MACE-MPA-0 (machine-learned potential) run on InAl5Ag12 in P-62m finished: compression modulus = 86 GPa
r2SCAN meta-GGA run on Zn2Au2Sb in I4/mmm finished: compression modulus = 99 GPa
r2SCAN meta-GGA run on MgAl3ON3 in Pmn21 finished: compression modulus = 178 GPa
r2SCAN meta-GGA run on Cs4CaP in P4/nmm finished: compression modulus = 4 GPa
r2SCAN+rVV10 run on AgMgBeAlTe4 in Pc finished: compression modulus = 49 GPa
HSE06+D3(BJ) run on ZnNb2Cl6 in C2/m finished: compression modulus = 41 GPa
r2SCAN meta-GGA run on La3Pt4In7 in C2/m finished: compression modulus = 93 GPa
r2SCAN+rVV10 run on PbSn2Po3 in I4/mmm finished: compression modulus = 44 GPa
PET-OMAD-S (machine-learned potential) run on PbSn5S6 in C2/m finished: compression modulus = 60 GPa
MACE-MPA-0 (machine-learned potential) run on Au4Ag4Sn in I4/mmm finished: compression modulus = 91 GPa
r2SCAN+U run on Ni4CoGeO8 in F-43m finished: compression modulus = 203 GPa
r2SCAN+rVV10 run on In3Ir2Ba in P6/mmm finished: compression modulus = 95 GPa
r2SCAN meta-GGA run on MoW2Nb in Immm finished: compression modulus = 271 GPa
r2SCAN meta-GGA run on TiNdGe in P4/nmm finished: compression modulus = 79 GPa
r2SCAN meta-GGA run on W3NiB3 in Cmcm finished: compression modulus = 352 GPa
r2SCAN+rVV10 run on InBi3S6 in R3m finished: compression modulus = 36 GPa
r2SCAN+U run on CoBiSbO6 in P4_2nm finished: compression modulus = 172 GPa
DFT (PBEsol) run on In3GaSb3As in Pmm2 finished: compression modulus = 47 GPa
r2SCAN meta-GGA run on NiCo3Zr2 in R-3m finished: compression modulus = 159 GPa
r2SCAN meta-GGA run on AgNd3SiS7 in P6_3 finished: compression modulus = 72 GPa
r2SCAN meta-GGA run on LaCN2Cl in P2_1/m finished: compression modulus = 82 GPa
r2SCAN+rVV10 run on Ba2AgSb in Fm-3m finished: compression modulus = 33 GPa
r2SCAN meta-GGA run on Hf2TiNbN4 in R-3m finished: compression modulus = 283 GPa
DFT (PBEsol) run on Ba5As2OTe in P4/mmm, cell parameters taken from Ba5Sb2OTe finished: compression modulus = 28 GPa
r2SCAN meta-GGA run on CaCo2Si2N in I4/mmm finished: compression modulus = 154 GPa
r2SCAN meta-GGA run on Ta3Ni4 in I4/mmm finished: compression modulus = 231 GPa
r2SCAN meta-GGA run on BaSr2(BO3)2 in C2/m finished: compression modulus = 49 GPa
PET-MAD-S 1.6 (machine-learned potential) run on InNaMg2Se4 in Cm finished: compression modulus = 36 GPa
r2SCAN meta-GGA run on CuErOS in R-3m finished: compression modulus = 127 GPa
r2SCAN meta-GGA run on AlFe3Nb2 in P6_3/mmc finished: compression modulus = 164 GPa
r2SCAN meta-GGA run on ReHfSi in P-62m finished: compression modulus = 232 GPa
r2SCAN meta-GGA run on Ga12FeHo4 in Im-3m finished: compression modulus = 85 GPa